Calculated properties

We ran r2SCAN+rVV10 on trigonal LiPuCl6 (P-31m) and found that its energy above the ground-state hull is 101 meV per atom, its E_coh is 3.45 eV per atom, its density ρ is 3.59 g/cm^3 and its formation energy with SOC is -1.849 eV per atom. When orthorhombic Ru3CuGa4 (Pmmm) is calculated with r²SCAN, the shear modulus G is 86.3 GPa, the Young's modulus (Y) is 225 GPa, the ν is 0.30, the density ρ is 9.94 g/cm^3, the bulk modulus of elasticity is 188 GPa and the universal elastic anisotropy index is 0.19.